Task: estimate the r²SCAN+rVV10 result for PtNi2Ga3 in P4/mmm.
Answer: volume 12.7 Å³ per atom